| Compound | Space group | System | Theory | Surface electron affinity [eV] |
|---|---|---|---|---|
| molybdenum nitride MoN2 | P-6m2, no. 187 | (10-10) face, Mo termination above 2 N, from the bulk band edges | HSE06 | 3.5 |
| LaSb3O9 | Cmcm, no. 63 | (110) face, a half layer of O termination above a half layer of Sb, a half layer of O and 2 O, from the bulk band edges | r2SCAN | 5.1 |
| CaLaFeSbO6 | P1, no. 1 | (1-11) face, a half layer of O termination above O, from the bulk band edges | r²SCAN+U | 2.1 |
| Al3As2Sb | P6_3mc, no. 186 | (10-10) face, 3.6 Å slab | r²SCAN+rVV10 | 3.2 |
| InSeF | C2/m | sheet, 2 layers | r²SCAN+rVV10 | 4.4 |
| Ag2HgGeSe3Te | Cm, no. 8 | (010) face, 4.2 Å slab | r2SCAN | 3.9 |
| strontium chromium fluoride SrCrF4 | I4/mcm, no. 140 | (001) face, a half layer of Cr termination above 2 F, from the bulk band edges | HSE06 | 1.8 |
| CsKZn2As2 | P-3m1 | (11-20) surface, 4.2 Å film | PBEsol | 1.8 |